Calculated properties

## face-centered cubic platinum, (001) plane strained biaxially by +1.2%
LDA results
in-plane ρ_0 × λ (⊥ c): 3.490 10⁻¹⁶ Ω m²
ρ × λ parallel to the c axis: 3.367 10⁻¹⁶ Ω m²
strain energy E_s: 3.512 meV atom⁻¹
half-trace of the in-plane stress tensor (compression negative): 3.035 GPa

## delta-titanium hydride, (001) plane strained biaxially by +1%
r2SCAN results
in-plane ρ_0 × λ (⊥ c): 13.44 10⁻¹⁶ Ω m²
ρ × λ parallel to the c axis: 13.40 10⁻¹⁶ Ω m²
strain energy E_s: -1.721 meV atom⁻¹
half-trace of the in-plane stress tensor (compression negative): -2.095 GPa